Simulation summary

MnSnF$_{6}$ [R$\bar{3}$], start: HSE06 / DFT (HSE06) / band gap of the HSE06 run from which G0W0 starts: 4.05 eV